Task: estimate the r²SCAN result for NiFe3Sb4 (P2/m).
Answer: energy above hull (E_hull) 92 meV atom⁻¹, cohesive energy 3.59 eV per atom, density of states at the Fermi level 0.54 per eV per atom, Sommerfeld constant without mass enhancement 10.16 mJ/(mol K²), D_calc 8.11 g/cm³ and heat of formation with spin-orbit effects included 0.020 eV per atom